First-principles data

Calculations on Ti2Mn in I4/mcm with DFT-r2SCAN yield an average local spin moment of manganese inside atom-centered spheres of 2.57 Bohr magnetons.

Calculations on Ti6MoCo in I4/mmm with DFT-r2SCAN (remark: With all its spins parallel, the crystal lies 18 meV per spin above this order in r2SCAN, which is far more than in the model. So its spins don't follow the model, and none of these values can be relied on) yield an average local spin moment of cobalt inside atom-centered spheres of 1.24 Bohr magnetons.